DFT results

FeNbNi2O6 (No. 146); r²SCAN+U; upper limit of the phonon spectrum 772 cm-1; maximum ω_LO(Γ) 772 cm-1; average phonon frequency ⟨ω⟩ 357 cm-1; Debye temperature θ_D from the average phonon frequency 684 K; maximum phonon gap width Δω_max 29 cm-1; vibrational energy at 0 K 66.3 meV/atom